olivine-type LiNiPO₄ by r²SCAN+U -> Ni quadrupolar coupling constant CQ (absolute value) 4.16 MHz, Ni NQR frequency ν_NQR (highest line) 2.09 MHz, P-site Vzz -1.54 ×10²¹ V/m², electric field gradient asymmetry η at the phosphorus nucleus 0.57
orthorhombic SmPdAl (Pnma, #62) by r2SCAN meta-GGA -> Al quadrupolar coupling constant CQ (absolute value) 4.17 MHz, Al NQR frequency ν_NQR (highest line) 1.24 MHz
tetragonal Np₂Ti₂O₅S₂ (I4/mmm, #139) by r2SCAN meta-GGA -> S quadrupolar coupling constant CQ (absolute value) 1.56 MHz, S NQR frequency ν_NQR (highest line) 0.779 MHz
KScSn2Br8 (P2/m) by r²SCAN+rVV10 -> Sc quadrupolar coupling constant CQ (absolute value) 1.83 MHz, Sc NQR frequency ν_NQR (highest line) 0.391 MHz, Sn-site Vzz -3.63 ×10²¹ V/m², electric field gradient asymmetry η at the tin nucleus 0.31
orthorhombic SrCuZn₃ (Cmcm, #63) by r2SCAN meta-GGA -> Cu quadrupolar coupling constant CQ (absolute value) 9.44 MHz, Cu NQR frequency ν_NQR (highest line) 4.92 MHz
cubic Ge₃As₄ (P-43m, #215) by r2SCAN meta-GGA -> As quadrupolar coupling constant CQ (absolute value) 68.8 MHz, As NQR frequency ν_NQR (highest line) 34.4 MHz
EuTiSbO6 (P312) by r2SCAN meta-GGA -> Sb quadrupolar coupling constant CQ (absolute value) 32.3 MHz, Sb NQR frequency ν_NQR (highest line) 9.68 MHz, O-site Vzz 6.40 ×10²¹ V/m², electric field gradient asymmetry η at the oxygen nucleus 0.54, O quadrupolar coupling constant CQ (absolute value) 3.96 MHz, O NQR frequency ν_NQR (highest line) 1.13 MHz
tetragonal Ta₂RuRh (I4/mmm, #139) by r2SCAN meta-GGA -> Ru quadrupolar coupling constant CQ (absolute value) 11.7 MHz, Ru NQR frequency ν_NQR (highest line) 3.52 MHz, Rh-site Vzz 3.47 ×10²¹ V/m², electric field gradient asymmetry η at the rhodium nucleus 0.00
monoclinic TiAs₂O₇ (C2/c, #15) by r2SCAN meta-GGA -> As quadrupolar coupling constant CQ (absolute value) 74.1 MHz, As NQR frequency ν_NQR (highest line) 37.3 MHz
monoclinic CsScGeS₄ (P2₁/m, #11) by r²SCAN+rVV10 -> Sc quadrupolar coupling constant CQ (absolute value) 18.4 MHz, Sc NQR frequency ν_NQR (highest line) 3.80 MHz, Ge-site Vzz 3.56 ×10²¹ V/m², electric field gradient asymmetry η at the germanium nucleus 0.51, Ge quadrupolar coupling constant CQ (absolute value) 16.9 MHz, Ge NQR frequency ν_NQR (highest line) 2.75 MHz
orthorhombic TiCrGe (Pnma, #62) by r2SCAN meta-GGA -> Cr quadrupolar coupling constant CQ (absolute value) 4.47 MHz, Cr NQR frequency ν_NQR (highest line) 2.23 MHz, Ge-site Vzz 1.29 ×10²¹ V/m², electric field gradient asymmetry η at the germanium nucleus 0.79, Ge quadrupolar coupling constant CQ (absolute value) 6.13 MHz, Ge NQR frequency ν_NQR (highest line) 0.968 MHz
tetragonal Zr₂Ti₅Co₂Pd (P4/mbm, #127) by r2SCAN meta-GGA -> Co quadrupolar coupling constant CQ (absolute value) 84.3 MHz, Co NQR frequency ν_NQR (highest line) 18.0 MHz, Pd-site Vzz 2.95 ×10²¹ V/m², electric field gradient asymmetry η at the palladium nucleus 0.00, Pd quadrupolar coupling constant CQ (absolute value) 47.2 MHz, Pd NQR frequency ν_NQR (highest line) 14.1 MHz
VIr2Zn (P4/mmm) by r2SCAN meta-GGA -> Zn quadrupolar coupling constant CQ (absolute value) 2.53 MHz, Zn NQR frequency ν_NQR (highest line) 0.758 MHz
NiPt6Al (Fmmm) by r2SCAN meta-GGA -> Al quadrupolar coupling constant CQ (absolute value) 4.02 MHz, Al NQR frequency ν_NQR (highest line) 1.17 MHz
triclinic C₆H₆KNaO₇ (P-1, #2) by r²SCAN+rVV10 -> Na quadrupolar coupling constant CQ (absolute value) 1.75 MHz, Na NQR frequency ν_NQR (highest line) 0.941 MHz
rhombohedral PtGaO₂ (R-3m, #166) by r2SCAN meta-GGA -> O quadrupolar coupling constant CQ (absolute value) 3.66 MHz, O NQR frequency ν_NQR (highest line) 1.10 MHz